DFT results

* S14V7Y (P-3): r2SCAN volume of the conventional unit cell 438.2 Å³, number of formula units Z 1
* Li2Mg2O3 (R-3m): r2SCAN volume of the conventional unit cell (hexagonal axes, Z = 3) 181.2 Å³, volume per atom 8.630 Å³
* lawrencite (Cl2Fe): LDA volume of the conventional unit cell (hexagonal axes) 168.6 Å³, number of atoms in the cell 9
* Ca2PaRb3S6 (C2/m): r2SCAN+rVV10 volume of the conventional unit cell (Z = 2) 663.1 Å³
* RhSb2Sr6 (P-62m): r2SCAN+rVV10 volume of the conventional unit cell 311.8 Å³, number of atoms in the cell 9
* ordered ZnGe0.5Si0.5N2 (Pc): PW91 volume of the conventional unit cell 179.2 Å³, number of atoms in the cell 16
* IrRh (Pmmn): MACE-MPA-0 (machine-learned potential) volume of the conventional unit cell 56.92 Å³, number of formula units Z 2
* alpha-GeSe (Pnma): r2SCAN+rVV10 volume of the conventional unit cell (8 atoms) 187.8 Å³